{"formula": "monoclinic La2PtGe2", "sg": "C2/m, No. 12", "xc": "DFT-r2SCAN", "magnetic moment [μB per atom]": 0.0}